Computed values

## cubic AgGeLi$_{2}$ (Fm-3m)
DFT-PBE results
total spin moment per formula unit: 0.00 μB

## monoclinic NbO$_{4}$Y
rev-vdW-DF2 results
total spin moment per formula unit: 0.00 μB

## cubic Co$_{2}$Mo (Fd-3m)
r2SCAN+rVV10 results
remark: another spin order may be lower
total spin moment per formula unit: 4.02 μB

## tetragonal Co$_{7}$Mn (P4/mmm)
DFT-PBEsol results
remark: another spin order may be lower
total spin moment per formula unit: 14.91 μB

## tetragonal OPaS (P4/nmm)
DFT-PBE results
total spin moment per formula unit: 0.68 μB

## monoclinic FeMn$_{2}$O$_{6}$ (P2)
r2SCAN+U results
total spin moment per formula unit: 5.00 μB

## rhombohedral C$_{8}$Ga$_{4}$Nb$_{9}$ (R-3m)
DFT-r2SCAN results
total spin moment per formula unit: 0.00 μB

## monoclinic F$_{5}$KLuRb (C2/m)
r2SCAN+rVV10 results
total spin moment per formula unit: 0.00 μB